DFT results

Task: estimate the SevenNet-0 (machine-learned potential) result for a (001) slab of niobium dioxide (NbO2) (P21/c) (7.6 Å film).
Answer: surface energy σ 1.05 J/m²

Task: estimate the r2SCAN meta-GGA result for a (311) slab of rock-salt terbium mononitride (terminated by half a layer of Tb, with N beneath).
Answer: surface energy σ 1.85 J/m²

Q: What does r2SCAN meta-GGA give for a (130) slab of AlTi2HfN (Cmcm)?
A: The surface energy σ is 2.06 J/m².

Task: estimate the r²SCAN+rVV10 result for a (111) slab of MnLuAsTe (P4/nmm).
Answer: surface energy σ 0.88 J/m²

Q: What does AM05 give for a (100) slab of NbSiSb (P4/nmm) (5.4 Å film) (remark: doubtful: it includes the strain energy of another functional's geometry)?
A: The surface energy σ is 1.92 J/m².

Task: estimate the r2SCAN meta-GGA result for a (010) slab of Ga3NiMg3 (C2/m) (no spin) (remark: perhaps lowered by a distortion).
Answer: surface energy σ 1.01 J/m²

Task: estimate the r²SCAN+rVV10 result for a (112) slab of In3AgAs2S2 (P-4m2) (terminated by S (out of AsS), with In, As (out of AsS) and AgIn beneath).
Answer: surface energy σ 0.78 J/m²

Task: estimate the r²SCAN+rVV10 result for a (110) slab of Al5NiPd4 (P4/mmm) (4.2 Å film).
Answer: surface energy σ 1.66 J/m²

Task: estimate the r2SCAN meta-GGA result for a (101) slab of Al3IrHf2 (Ama2).
Answer: surface energy σ 2.13 J/m²

Q: What does r2SCAN meta-GGA give for the (100) surface of SrMgSn (Pnma) (ending in Sr over Mg)?
A: The surface energy σ is 0.72 J/m².

Task: estimate the r2SCAN meta-GGA result for a (10-10) slab of Zn3Pd2Sc3 (P-62m) (17.9 Å film).
Answer: surface energy σ 1.62 J/m²

Task: estimate the optB88-vdW result for a (100) slab of Pt5Rh2Mo2 (C2/m) (16.5 Å film) (remark: doubtful: it includes the strain energy of another functional's geometry).
Answer: surface energy σ 2.41 J/m²

Q: What does r2SCAN meta-GGA give for a (011) slab of In2ZnSeS3 (P1)?
A: The surface energy σ is 0.51 J/m².

Task: estimate the r2SCAN meta-GGA result for a (0001) slab of Al2CuNa2 (R-3m).
Answer: surface energy σ 0.19 J/m²

Q: What does r2SCAN meta-GGA give for the (0001) surface of 2H-LiTaS2 (P63/mmc)?
A: The surface energy σ is 0.67 J/m².

Task: estimate the r2SCAN meta-GGA result for a (11-1) slab of beta-potassium tetrafluoroargentate(II) (KF-terminated, with F, F, KF and 2 Ag beneath).
Answer: surface energy σ 0.27 J/m²

Task: estimate the r2SCAN meta-GGA result for the (10-13) surface of Zr2NbC3 (P63/mmc).
Answer: surface energy σ 2.46 J/m²

Task: estimate the r2SCAN meta-GGA result for a (10-10) slab of Be2Au (P63/mmc).
Answer: surface energy σ 1.56 J/m²

Task: estimate the r2SCAN meta-GGA result for a (001) slab of Au2Na4O (P4/nmm).
Answer: surface energy σ 0.40 J/m²

Q: What does r2SCAN meta-GGA give for a (10-12) slab of NiSrH3 (P63/mmc) (no spin)?
A: The surface energy σ is 0.80 J/m².

Q: What does r2SCAN meta-GGA give for a (20-1) slab of Ti5KSe8 (C2/m) (terminated by half a layer of K, with Se beneath)?
A: The surface energy σ is 0.23 J/m².

Task: estimate the r2SCAN meta-GGA result for the (01-12) surface of Ca9Y2O12 (P-3m1).
Answer: surface energy σ 1.30 J/m²

Task: estimate the SevenNet-l3i5 (machine-learned potential) result for a (010) slab of GaIn2P2Sb (Cm) (4.2 Å film).
Answer: surface energy σ 0.40 J/m²

Q: What does r2SCAN meta-GGA give for a (103) slab of Ni2LaP2 (I4/mmm) (Ni-terminated, with P beneath)?
A: The surface energy σ is 0.86 J/m².

Task: estimate the r²SCAN+rVV10 result for a (211) slab of Sn2HgMgP4 (I-42m).
Answer: surface energy σ 0.78 J/m²

Q: What does r2SCAN meta-GGA give for a (10-13) slab of PdLaAs (P63/mmc)?
A: The surface energy σ is 1.11 J/m².

Q: What does r²SCAN+rVV10 give for the (210) surface of SrCaSn (Pnma)?
A: The surface energy σ is 0.82 J/m².

Q: What does r2SCAN meta-GGA give for the (11-1) surface of LiAg3O4 (P-1)?
A: The surface energy σ is 0.74 J/m².

Task: estimate the r2SCAN meta-GGA result for a (111) slab of MoBa2O5 (I4cm).
Answer: surface energy σ 0.57 J/m²

Q: What does r2SCAN meta-GGA give for a (100) slab of spinel zinc aluminum selenide?
A: The surface energy σ is 0.53 J/m².

Task: estimate the optB88-vdW result for a (100) slab of Y2CaAs2 (P4/mbm) (11.6 Å film) (remark: doubtful: it includes the strain energy of another functional's geometry).
Answer: surface energy σ 1.53 J/m²

Q: What does r²SCAN+rVV10 give for a (100) slab of AgBaTeF (P4/nmm) (AgBaTeF-terminated, with AgBaTeF beneath)?
A: The surface energy σ is 0.68 J/m².